Crystal & Space group & Case & Method & Remark & Result \\
\hline
Ba3AsN & C2/m & electrons & r²SCAN+SOC & - & Seebeck coefficient at 900 K and a carrier concentration of 1e+18 cm⁻³ -659 μV/K; Seebeck coefficient at 900 K and a carrier concentration of 1e+19 cm⁻³ -464 μV/K; Seebeck coefficient at 900 K and a carrier concentration of 1e+20 cm⁻³ -276 μV/K; Seebeck coefficient at 900 K and a carrier concentration of 1e+21 cm⁻³ -128 μV/K \\
InTaO4 & Cmmm & p-type carriers & r²SCAN+SOC & - & Seebeck coefficient at 900 K and a carrier concentration of 1e+18 cm⁻³ 767 μV/K; Seebeck coefficient at 900 K and a carrier concentration of 1e+19 cm⁻³ 569 μV/K; Seebeck coefficient at 900 K and a carrier concentration of 1e+20 cm⁻³ 374 μV/K; Seebeck coefficient at 900 K and a carrier concentration of 1e+21 cm⁻³ 205 μV/K \\
MgPTe3 & C2/m & p-type carriers & HSE06+SOC & - & Seebeck coefficient at 900 K and a carrier concentration of 1e+18 cm⁻³ 697 μV/K; Seebeck coefficient at 900 K and a carrier concentration of 1e+19 cm⁻³ 500 μV/K; Seebeck coefficient at 900 K and a carrier concentration of 1e+20 cm⁻³ 304 μV/K; Seebeck coefficient at 900 K and a carrier concentration of 1e+21 cm⁻³ 119 μV/K \\
LaY15O24 & C2 & conduction-band electrons & r²SCAN+SOC & - & Seebeck coefficient at 900 K and a carrier concentration of 1e+18 cm⁻³ -568 μV/K; Seebeck coefficient at 900 K and a carrier concentration of 1e+19 cm⁻³ -371 μV/K; Seebeck coefficient at 900 K and a carrier concentration of 1e+20 cm⁻³ -183 μV/K; Seebeck coefficient at 900 K and a carrier concentration of 1e+21 cm⁻³ -36 μV/K \\
BaRh2Ge2 & I4/mmm & holes & r²SCAN+SOC & The undoped crystal's own electrons and holes change the coefficient by 10 μV/K or more up to 10²¹ per cm³ at 300 K, up to 10²¹ at 600 K and up to 10²¹ at 900 K, and the second set's often at heavier doping and lower temperature too. Those values, of which some even have their sign reversed, hang on the overlap, and on giving electrons and holes the same relaxation time. HSE06 gives these bands no gap & Seebeck coefficient at 900 K and a carrier concentration of 1e+18 cm⁻³ -5 μV/K; Seebeck coefficient at 900 K and a carrier concentration of 1e+19 cm⁻³ -4 μV/K; Seebeck coefficient at 900 K and a carrier concentration of 1e+20 cm⁻³ -4 μV/K; Seebeck coefficient at 900 K and a carrier concentration of 1e+21 cm⁻³ 2 μV/K \\
SrAg2S2 & P-3m1 & conduction-band electrons & HSE06+SOC & - & Seebeck coefficient at 900 K and a carrier concentration of 1e+18 cm⁻³ -441 μV/K; Seebeck coefficient at 900 K and a carrier concentration of 1e+19 cm⁻³ -249 μV/K; Seebeck coefficient at 900 K and a carrier concentration of 1e+20 cm⁻³ -95 μV/K \\
SrBiCuSe3 & P2_1/m & p-type carriers & HSE06+SOC & - & Seebeck coefficient at 900 K and a carrier concentration of 1e+18 cm⁻³ 133 μV/K; Seebeck coefficient at 900 K and a carrier concentration of 1e+19 cm⁻³ 468 μV/K; Seebeck coefficient at 900 K and a carrier concentration of 1e+20 cm⁻³ 284 μV/K; Seebeck coefficient at 900 K and a carrier concentration of 1e+21 cm⁻³ 85 μV/K \\
Hg(NO3)(OH) & P2_1/c & conduction-band electrons & HSE06+SOC & - & Seebeck coefficient at 900 K and a carrier concentration of 1e+18 cm⁻³ -590 μV/K; Seebeck coefficient at 900 K and a carrier concentration of 1e+19 cm⁻³ -393 μV/K; Seebeck coefficient at 900 K and a carrier concentration of 1e+20 cm⁻³ -204 μV/K; Seebeck coefficient at 900 K and a carrier concentration of 1e+21 cm⁻³ -63 μV/K \\
TiNb2O7 & Cm & conduction-band electrons & r²SCAN+SOC & - & Seebeck coefficient at 900 K and a carrier concentration of 1e+18 cm⁻³ -660 μV/K; Seebeck coefficient at 900 K and a carrier concentration of 1e+19 cm⁻³ -462 μV/K; Seebeck coefficient at 900 K and a carrier concentration of 1e+20 cm⁻³ -265 μV/K; Seebeck coefficient at 900 K and a carrier concentration of 1e+21 cm⁻³ -94 μV/K \\
Ca2TiSnSi2O10 & P-1 & holes & r²SCAN+SOC & - & Seebeck coefficient at 900 K and a carrier concentration of 1e+18 cm⁻³ 832 μV/K; Seebeck coefficient at 900 K and a carrier concentration of 1e+19 cm⁻³ 633 μV/K; Seebeck coefficient at 900 K and a carrier concentration of 1e+20 cm⁻³ 435 μV/K; Seebeck coefficient at 900 K and a carrier concentration of 1e+21 cm⁻³ 236 μV/K \\
Rb3(B12H12)Br & R-3m & p-type carriers & HSE06+SOC & - & Seebeck coefficient at 900 K and a carrier concentration of 1e+18 cm⁻³ 788 μV/K; Seebeck coefficient at 900 K and a carrier concentration of 1e+19 cm⁻³ 590 μV/K; Seebeck coefficient at 900 K and a carrier concentration of 1e+20 cm⁻³ 391 μV/K; Seebeck coefficient at 900 K and a carrier concentration of 1e+21 cm⁻³ 190 μV/K \\
ordered Hf0.5Ti0.5Se2 & P2/m & conduction-band electrons & HSE06+SOC & - & Seebeck coefficient at 900 K and a carrier concentration of 1e+18 cm⁻³ 61 μV/K; Seebeck coefficient at 900 K and a carrier concentration of 1e+19 cm⁻³ -1 μV/K; Seebeck coefficient at 900 K and a carrier concentration of 1e+20 cm⁻³ -282 μV/K; Seebeck coefficient at 900 K and a carrier concentration of 1e+21 cm⁻³ -167 μV/K \\
InP3O9 & Cc & p-type carriers & HSE06+SOC & The holes are so heavy that they may hop rather than move in bands, which the calculation assumes & Seebeck coefficient at 900 K and a carrier concentration of 1e+18 cm⁻³ 831 μV/K; Seebeck coefficient at 900 K and a carrier concentration of 1e+19 cm⁻³ 633 μV/K; Seebeck coefficient at 900 K and a carrier concentration of 1e+20 cm⁻³ 435 μV/K; Seebeck coefficient at 900 K and a carrier concentration of 1e+21 cm⁻³ 237 μV/K \\
TeSe & P1 & conduction-band electrons & HSE06+SOC & - & Seebeck coefficient at 900 K and a carrier concentration of 1e+18 cm⁻³ -480 μV/K; Seebeck coefficient at 900 K and a carrier concentration of 1e+19 cm⁻³ -380 μV/K; Seebeck coefficient at 900 K and a carrier concentration of 1e+20 cm⁻³ -221 μV/K; Seebeck coefficient at 900 K and a carrier concentration of 1e+21 cm⁻³ -122 μV/K \\
Cs2CO3 & Pnma & holes & r²SCAN+SOC & The holes are so heavy that they may hop rather than move in bands, which the calculation assumes & Seebeck coefficient at 900 K and a carrier concentration of 1e+18 cm⁻³ 814 μV/K; Seebeck coefficient at 900 K and a carrier concentration of 1e+19 cm⁻³ 616 μV/K; Seebeck coefficient at 900 K and a carrier concentration of 1e+20 cm⁻³ 417 μV/K; Seebeck coefficient at 900 K and a carrier concentration of 1e+21 cm⁻³ 214 μV/K \\
Ag9BS6 & P1 & p-type carriers & r²SCAN+SOC & The undoped crystal's own electrons and holes change the coefficient by 10 μV/K or more up to 10¹⁸ per cm³ at 600 K and up to 10¹⁹ at 900 K, and the second set's often at heavier doping and lower temperature too. Those values, of which some even have their sign reversed, hang on the gap, and on giving electrons and holes the same relaxation time. r2SCAN usually makes a gap too narrow. HSE06 gives these bands a gap of 1.17 eV & Seebeck coefficient at 900 K and a carrier concentration of 1e+18 cm⁻³ -274 μV/K; Seebeck coefficient at 900 K and a carrier concentration of 1e+19 cm⁻³ 263 μV/K; Seebeck coefficient at 900 K and a carrier concentration of 1e+20 cm⁻³ 374 μV/K; Seebeck coefficient at 900 K and a carrier concentration of 1e+21 cm⁻³ 187 μV/K \\
Li2ZnCl4 & Fd-3m & p-type carriers & HSE06+SOC & - & Seebeck coefficient at 900 K and a carrier concentration of 1e+18 cm⁻³ 836 μV/K; Seebeck coefficient at 900 K and a carrier concentration of 1e+19 cm⁻³ 638 μV/K; Seebeck coefficient at 900 K and a carrier concentration of 1e+20 cm⁻³ 440 μV/K; Seebeck coefficient at 900 K and a carrier concentration of 1e+21 cm⁻³ 244 μV/K \\
ordered CdSn0.5Si0.5As2 & I-4 & p-type carriers & HSE06+SOC & - & Seebeck coefficient at 900 K and a carrier concentration of 1e+18 cm⁻³ 628 μV/K; Seebeck coefficient at 900 K and a carrier concentration of 1e+19 cm⁻³ 459 μV/K; Seebeck coefficient at 900 K and a carrier concentration of 1e+20 cm⁻³ 270 μV/K; Seebeck coefficient at 900 K and a carrier concentration of 1e+21 cm⁻³ 118 μV/K \\
Sr3Sn2O7 & Cmcm & conduction-band electrons & r²SCAN+SOC & - & Seebeck coefficient at 900 K and a carrier concentration of 1e+18 cm⁻³ -530 μV/K; Seebeck coefficient at 900 K and a carrier concentration of 1e+19 cm⁻³ -334 μV/K; Seebeck coefficient at 900 K and a carrier concentration of 1e+20 cm⁻³ -154 μV/K \\
AgB4O6F & C2 & p-type carriers & r²SCAN+SOC & The holes are so heavy that they may hop rather than move in bands, which the calculation assumes & Seebeck coefficient at 900 K and a carrier concentration of 1e+18 cm⁻³ 843 μV/K; Seebeck coefficient at 900 K and a carrier concentration of 1e+19 cm⁻³ 644 μV/K; Seebeck coefficient at 900 K and a carrier concentration of 1e+20 cm⁻³ 445 μV/K; Seebeck coefficient at 900 K and a carrier concentration of 1e+21 cm⁻³ 243 μV/K \\
AgBiO3 & R-3 & conduction-band electrons & HSE06+SOC & - & Seebeck coefficient at 900 K and a carrier concentration of 1e+18 cm⁻³ -65 μV/K; Seebeck coefficient at 900 K and a carrier concentration of 1e+19 cm⁻³ -65 μV/K; Seebeck coefficient at 900 K and a carrier concentration of 1e+20 cm⁻³ -67 μV/K \\
BaIn2Se2S2 & Cccm & conduction-band electrons & HSE06+SOC & - & Seebeck coefficient at 900 K and a carrier concentration of 1e+18 cm⁻³ -577 μV/K; Seebeck coefficient at 900 K and a carrier concentration of 1e+19 cm⁻³ -383 μV/K; Seebeck coefficient at 900 K and a carrier concentration of 1e+20 cm⁻³ -216 μV/K; Seebeck coefficient at 900 K and a carrier concentration of 1e+21 cm⁻³ -81 μV/K \\
CeSiO4 & I41/amd & electrons & r²SCAN+SOC & The undoped crystal's own electrons and holes change the coefficient by 10 μV/K or more up to 10¹⁸ per cm³ at 900 K, and the second set's often at heavier doping and lower temperature too. Those values hang on the gap, and on giving electrons and holes the same relaxation time. r2SCAN usually makes a gap too narrow. HSE06 gives these bands a gap of 3.09 eV; The electrons are so heavy that they may hop rather than move in bands, which the calculation assumes & Seebeck coefficient at 900 K and a carrier concentration of 1e+18 cm⁻³ -432 μV/K; Seebeck coefficient at 900 K and a carrier concentration of 1e+19 cm⁻³ -721 μV/K; Seebeck coefficient at 900 K and a carrier concentration of 1e+20 cm⁻³ -528 μV/K; Seebeck coefficient at 900 K and a carrier concentration of 1e+21 cm⁻³ -329 μV/K \\
Th3P4 & I-43d & p-type carriers & r²SCAN+SOC & The undoped crystal's own electrons and holes change the coefficient by 10 μV/K or more up to 10¹⁹ per cm³ at 600 K and up to 10²⁰ at 900 K, and the second set's often at heavier doping and lower temperature too. Those values, of which some even have their sign reversed, hang on the gap, and on giving electrons and holes the same relaxation time. r2SCAN usually makes a gap too narrow. HSE06 gives these bands a gap of 0.55 eV & Seebeck coefficient at 900 K and a carrier concentration of 1e+18 cm⁻³ -58 μV/K; Seebeck coefficient at 900 K and a carrier concentration of 1e+19 cm⁻³ 53 μV/K; Seebeck coefficient at 900 K and a carrier concentration of 1e+20 cm⁻³ 337 μV/K; Seebeck coefficient at 900 K and a carrier concentration of 1e+21 cm⁻³ 184 μV/K \\
ZrOsSi & Pnma & conduction-band electrons & r²SCAN+SOC & The undoped crystal's own electrons and holes change the coefficient by 10 μV/K or more up to 10²¹ per cm³ at 300 K, up to 10²¹ at 600 K and up to 10²¹ at 900 K, and the second set's often at heavier doping and lower temperature too. Those values, of which some even have their sign reversed, hang on the overlap, and on giving electrons and holes the same relaxation time. HSE06 gives these bands a gap of 0.02 eV & Seebeck coefficient at 900 K and a carrier concentration of 1e+18 cm⁻³ -26 μV/K; Seebeck coefficient at 900 K and a carrier concentration of 1e+19 cm⁻³ -27 μV/K; Seebeck coefficient at 900 K and a carrier concentration of 1e+20 cm⁻³ -33 μV/K; Seebeck coefficient at 900 K and a carrier concentration of 1e+21 cm⁻³ -80 μV/K \\
ordered Ba0.2Sr0.8S & Immm & p-type carriers & HSE06+SOC & - & Seebeck coefficient at 900 K and a carrier concentration of 1e+18 cm⁻³ 747 μV/K; Seebeck coefficient at 900 K and a carrier concentration of 1e+19 cm⁻³ 549 μV/K; Seebeck coefficient at 900 K and a carrier concentration of 1e+20 cm⁻³ 354 μV/K; Seebeck coefficient at 900 K and a carrier concentration of 1e+21 cm⁻³ 173 μV/K \\
ordered HgTe0.25Se0.25S0.5 & I-42m & p-type carriers & r²SCAN+SOC & The undoped crystal's own electrons and holes change the coefficient by 10 μV/K or more up to 10¹⁹ per cm³ at 300 K, up to 10²⁰ at 600 K and up to 10²⁰ at 900 K, and the second set's often at heavier doping and lower temperature too. Those values, of which some even have their sign reversed, hang on the gap, and on giving electrons and holes the same relaxation time. r2SCAN usually makes a gap too narrow & Seebeck coefficient at 900 K and a carrier concentration of 1e+18 cm⁻³ -36 μV/K; Seebeck coefficient at 900 K and a carrier concentration of 1e+19 cm⁻³ -11 μV/K; Seebeck coefficient at 900 K and a carrier concentration of 1e+20 cm⁻³ 169 μV/K; Seebeck coefficient at 900 K and a carrier concentration of 1e+21 cm⁻³ 127 μV/K \\
MgPSe2S & C2/m & conduction-band electrons & r²SCAN+SOC & - & Seebeck coefficient at 900 K and a carrier concentration of 1e+18 cm⁻³ -717 μV/K; Seebeck coefficient at 900 K and a carrier concentration of 1e+19 cm⁻³ -519 μV/K; Seebeck coefficient at 900 K and a carrier concentration of 1e+20 cm⁻³ -322 μV/K; Seebeck coefficient at 900 K and a carrier concentration of 1e+21 cm⁻³ -135 μV/K \\
SrTeO3 & P2_1/c & conduction-band electrons & HSE06+SOC & - & Seebeck coefficient at 900 K and a carrier concentration of 1e+18 cm⁻³ -691 μV/K; Seebeck coefficient at 900 K and a carrier concentration of 1e+19 cm⁻³ -493 μV/K; Seebeck coefficient at 900 K and a carrier concentration of 1e+20 cm⁻³ -296 μV/K; Seebeck coefficient at 900 K and a carrier concentration of 1e+21 cm⁻³ -118 μV/K \\
In2Se5 & Cc & conduction-band electrons & HSE06+SOC & - & Seebeck coefficient at 900 K and a carrier concentration of 1e+18 cm⁻³ -521 μV/K; Seebeck coefficient at 900 K and a carrier concentration of 1e+19 cm⁻³ -327 μV/K; Seebeck coefficient at 900 K and a carrier concentration of 1e+20 cm⁻³ -161 μV/K; Seebeck coefficient at 900 K and a carrier concentration of 1e+21 cm⁻³ -82 μV/K \\
SrY2GeN4 & Cmcm & holes & HSE06+SOC & - & Seebeck coefficient at 900 K and a carrier concentration of 1e+18 cm⁻³ 769 μV/K; Seebeck coefficient at 900 K and a carrier concentration of 1e+19 cm⁻³ 571 μV/K; Seebeck coefficient at 900 K and a carrier concentration of 1e+20 cm⁻³ 374 μV/K; Seebeck coefficient at 900 K and a carrier concentration of 1e+21 cm⁻³ 188 μV/K \\
pseudowollastonite-type BaGeO3 & - & p-type carriers & HSE06+SOC & The holes are so heavy that they may hop rather than move in bands, which the calculation assumes & Seebeck coefficient at 900 K and a carrier concentration of 1e+18 cm⁻³ 851 μV/K; Seebeck coefficient at 900 K and a carrier concentration of 1e+19 cm⁻³ 653 μV/K; Seebeck coefficient at 900 K and a carrier concentration of 1e+20 cm⁻³ 454 μV/K; Seebeck coefficient at 900 K and a carrier concentration of 1e+21 cm⁻³ 257 μV/K \\